First-principles data

TiSn₃S₈ (R-3m) by DFT (PBEsol) -> conventional cell volume (hexagonal axes) 797.8 Å³, number of atoms in the cell 36, volume per atom 22.16 Å³
Sn₂S₃Te (P3m1) by r2SCAN+D3(BJ) -> conventional cell volume 151.4 Å³, number of formula units Z 1, volume per atom 25.23 Å³